First-principles data

Q: What does PBE give for W2HfTiO8 (Cmm2)?
A: The conventional cell volume is 279.5 Å³ and the number of formula units Z is 2.

Q: What does MACE-MPA-0 (machine-learned potential) give for Nb8Al2C3N3 (P-3m1)?
A: The conventional cell volume is 205.9 Å³ and the number of atoms in the cell is 16.

Task: estimate the SCAN result for CdScS2 (R-3m).
Answer: conventional cell volume (hexagonal axes, 12 atoms) 242.1 Å³

Task: estimate the HISS result for CeRu2BP (Cmcm).
Answer: conventional cell volume (20 atoms) 296.1 Å³

Q: What does r2SCAN give for InSn4 (Immm)?
A: The conventional cell volume is 272.7 Å³ and the number of atoms in the cell is 10.

Task: estimate the r2SCAN result for Sc2FeAl4Sn2 (I4/mmm).
Answer: conventional cell volume (18 atoms) 339.5 Å³ and volume per atom 18.86 Å³

Q: What does LDA give for Sc2In2GaN5 (R3m)?
A: The conventional cell volume (hexagonal axes, 30 atoms) is 333.6 Å³.

Q: What does r2SCAN give for ZrGeSi (F222)?
A: The conventional cell volume (Z = 8) is 415.8 Å³.

Q: What does MACE-MPA-0+D3(BJ) (machine-learned potential) give for RhSeSO8 (Cm) (remark: doubtful: it relaxed to a cell whose proportions differ from the given one's by over 8%)?
A: The conventional cell volume (22 atoms) is 332.4 Å³ and the volume per atom is 15.11 Å³.

Task: estimate the r2SCAN result for Ti7Si3 (P-1).
Answer: conventional cell volume 626.0 Å³ and number of atoms in the cell 40

Task: estimate the PBE result for Pd4V2Si3 (Amm2).
Answer: conventional cell volume (18 atoms) 258.0 Å³

Q: What does r2SCAN give for Au2CuPbTe4 (I-42m)?
A: The conventional cell volume (Z = 2) is 498.1 Å³ and the volume per atom is 31.13 Å³.

Q: What does PBE give for CrFe2P (I-4)?
A: The conventional cell volume (32 atoms) is 355.8 Å³.

Q: What does PBE give for CSn3 (P-4m2)?
A: The conventional cell volume (Z = 1) is 101.6 Å³.

Task: estimate the r2SCAN+D3(BJ) result for Na2CaH2Cl2 (P4/mmm).
Answer: conventional cell volume 159.5 Å³, number of formula units Z 1 and volume per atom 22.79 Å³

Task: estimate the r2SCAN+rVV10 result for Ca2BiTaO6 (P4/mmm).
Answer: conventional cell volume 146.9 Å³ and number of atoms in the cell 10

Q: What does HSEsol give for Bi11Sc12O44(PO4) (C2)?
A: The conventional cell volume is 1737 Å³ and the number of atoms in the cell is 144.

Task: estimate the AM05 result for silver indium telluride (I-42d).
Answer: conventional cell volume (16 atoms) 533.9 Å³

Q: What does PBEsol give for magnesium plumbide (Fm-3m)?
A: The conventional cell volume (12 atoms) is 318.3 Å³ and the volume per atom is 26.52 Å³.

Task: estimate the PET-MAD-S 1.6+D3(BJ) (machine-learned potential) result for CsK2Bi (Fm-3m).
Answer: conventional cell volume (Z = 4) 642.0 Å³

Task: estimate the PBEsol result for nickel monosilicide (Fm-3m).
Answer: conventional cell volume 102.8 Å³ and number of formula units Z 4

Q: What does PBEsol give for Ba2Sn3PbO6 (P1)?
A: The conventional cell volume is 246.6 Å³ and the number of formula units Z is 1.

Q: What does r2SCAN give for MgCu4As2 (R-3m)?
A: The conventional cell volume (hexagonal axes) is 308.9 Å³, the number of formula units Z is 3 and the volume per atom is 14.71 Å³.

Q: What does LDA give for HfRuIrAl (F-43m)?
A: The conventional cell volume is 235.8 Å³ and the number of formula units Z is 4.